DFT results

W2RuNi (space group Pmm2), +2% uniaxial strain along [001], other dimensions held / r²SCAN-L / computed bandgap: 0.0 eV
BeHg5S4Te2 (space group P3m1), with the lattice vectors of BeCd5S4Te2 / rSCAN / computed bandgap: 0.0 eV
CsCuNpSe3 (space group Cmcm) / r²SCAN+rVV10 / computed bandgap: 0.9 eV
LaYCrO6 (space group P-1) / r2SCAN / computed bandgap: 2.1 eV
Na4Y3MoO8 (space group R-3m) / HSE06 / computed bandgap: 3.3 eV
LuAg5 (space group C2/m) / HISS+SOC / computed bandgap: 0.0 eV
Pr7ZrNi8Bi8 (space group F-43m) / HSE06 (remark: 4f levels left out) / computed bandgap: 0.0 eV
Sr10O4(AsO3)3(AsO4) (space group P1) / HSE06 / computed bandgap: 4.6 eV
FeRh2Pt (space group I-4m2) / HSE06 / computed bandgap: 0.0 eV
Rb2NaLaBr6 (space group P2_1/c) / HSE06 / computed bandgap: 5.8 eV
Cd2RhF8 (space group C2/m) / r2SCAN / computed bandgap: 0.5 eV
CaYCuS3 (space group Pnma) / r2SCAN / computed bandgap: 1.2 eV